First-principles data

## Sc4PSe3 (space group Pm-3m), -1% biaxial strain in the (111) plane
DFT (LDA) results
mean atomic volume: 18.6 Å^3/atom

## ordered In$_{1.5}$Al$_{0.5}$O$_3$ (space group R$\bar{3}$), samarium atom occupying an indium lattice site, under the most favorable growth conditions for the defect
r2SCAN with HSE06 band edges results
defect formation enthalpy with the Fermi energy at midgap: 0.92 eV

## O$_5$SbY$_2$ (space group C2)
r2SCAN+rVV10 results
ΔE$_f$: -2.96 eV/atom

## MoNiP (space group P$\bar{6}$2m)
DFT-r2SCAN results
Ni d-band centre (occupied states only): -2.90 eV